According to r2SCAN+rVV10, TeV (space group P4/nmm) has a χ (monolayer) of 4.38 eV, a layer thickness d (between outermost atomic centres) of 3.73 Å, an interlayer d-spacing of the bulk of 6.71 Å and a shortest interlayer contact distance d_min of 4.05 Å.
At the r2SCAN+rVV10 level, Ga2Mg2S3Te2 (space group P-3m1) shows a χ (monolayer) of 3.28 eV, a layer thickness d (between outermost atomic centres) of 12.41 Å, a strain ε of the layer when freed from the bulk of 0.0 %, an interlayer d-spacing of the bulk of 16.01 Å and a shortest interlayer contact distance d_min of 4.25 Å.
At the r2SCAN+rVV10 level, Bi2PbPo4 (space group R-3m) shows a χ (monolayer) of 4.32 eV, a layer thickness d (between outermost atomic centres) of 11.67 Å, a strain ε of the layer when freed from the bulk of -0.9 %, an interlayer d-spacing of the bulk of 14.27 Å and a shortest interlayer contact distance d_min of 3.76 Å.
According to r2SCAN+rVV10, PdSb2S4 (space group P21/c) has a χ (monolayer) of 4.04 eV, a layer thickness d (between outermost atomic centres) of 2.50 Å, a strain ε of the layer when freed from the bulk of -1.7 %, an interlayer d-spacing of the bulk of 4.34 Å and a shortest interlayer contact distance d_min of 3.32 Å.
At the r2SCAN+rVV10 level, S2V (space group P6_3/mmc) shows a χ (monolayer) of 5.63 eV, a monolayer total magnetic moment of 1 μB per formula unit, a layer thickness d (between outermost atomic centres) of 2.86 Å, a strain ε of the layer when freed from the bulk of 0.0 %, an interlayer d-spacing of the bulk of 6.40 Å and a shortest interlayer contact distance d_min of 3.55 Å.
According to r2SCAN+rVV10, Cl2HfO6P2 (space group P-3m1) (remark: The exfoliation energy lies outside the usual range, so it may be wrong) has a χ (monolayer) of 2.32 eV, a layer thickness d (between outermost atomic centres) of 7.23 Å, a strain ε of the layer when freed from the bulk of -1.3 %, an interlayer d-spacing of the bulk of 6.61 Å and a shortest interlayer contact distance d_min of 3.21 Å.
According to r2SCAN+rVV10, TlNbOBr4 (space group C2) has a χ (monolayer) of 5.46 eV, a layer thickness d (between outermost atomic centres) of 3.61 Å, an interlayer d-spacing of the bulk of 6.22 Å and a shortest interlayer contact distance d_min of 3.73 Å.
At the r2SCAN+rVV10 level, Bi3O2Se3 (space group I4/mmm) shows a χ (monolayer) of 4.30 eV, a layer thickness d (between outermost atomic centres) of 19.62 Å, a strain ε of the layer when freed from the bulk of -0.3 %, an interlayer d-spacing of the bulk of 22.37 Å and a shortest interlayer contact distance d_min of 3.47 Å.